Co<sub>3</sub>Mn<sub>8</sub>Nb in P3m1, #156 by SevenNet-0 (machine-learned potential) → lowest zone-centre optic mode frequency (negative when imaginary) -57.82 cm⁻¹
AgH<sub>6</sub>Rb<sub>2</sub>Rh in P-3m1, #164 by PET-MAD-S 1.6 (machine-learned potential) → lowest zone-centre optic mode frequency (negative when imaginary) 48.81 cm⁻¹